{"compound": "WMoO6", "space_group": "P3m1", "system": "P3m1 order with 33% unlike pairs", "method": "DFT-PBEsol", "ΔE relative to the R3m configuration [meV atom⁻¹]": -0.625}